At the r²SCANh+SOC level, Nb$_{4}$Ir$_{4}$Ga$_{2}$BiSb (I-4) (strained +2.25% in shear between [110] and [001]) shows a computed smallest direct gap of 1.135 eV.
According to r²SCAN + spin-orbit coupling, Co$_{2}$Pt (Cmcm) has an anisotropy constant K of 7.54 MJ/m³, an anisotropy energy E$_{ani}$ of 0.88 meV per magnetic atom, a magnetic anisotropy field H$_{K}$ of 14 T, a hardness parameter κ of 2.35, a theoretical maximum energy product of 340 kJ/m³ and a total spin magnetisation (μ₀M_spin) of 1.31 T.
At the r²SCAN+rVV10 level, C$_{14}$H$_{28}$Al$_{4}$B$_{2}$Br$_{14}$N$_{4}$ (P-1) shows a mean Bader atomic volume of nitrogen of 11.3 Å³, a mean Bader atomic volume of hydrogen of 6.8 Å³, a mean Bader atomic volume of aluminum of 5.4 Å³, a mean Bader atomic volume of boron of 3.0 Å³, a mean Bader atomic volume of carbon of 9.5 Å³ and a mean Bader atomic volume of bromine of 42.1 Å³.
At the HISS level, ordered Sn$_{0.5}$Ge$_{0.125}$Si$_{0.375}$ (R3m) (remark: without LO-TO splitting) shows a top zone-centre optical mode of 478 1/cm.